Computed values

Mg2MnHfO6 (space group R3) by r2SCAN+U => isochoric heat capacity (50 K) 15 J/(mol K), isochoric heat capacity (100 K) 56 J/(mol K), isochoric heat capacity (200 K) 138 J/(mol K), isochoric heat capacity (298 K) 184 J/(mol K), isochoric heat capacity (600 K) 229 J/(mol K), isochoric heat capacity (1000 K) 242 J/(mol K)
Y6MnAs2 (space group P-62m) by r2SCAN+rVV10 => energy above hull 53 meV/atom, cohesive energy 4.74 eV/atom, states at Fermi level 0.31 per eV per atom, unenhanced Sommerfeld coefficient 6.57 mJ/(mol K²), density 5.34 g/cm³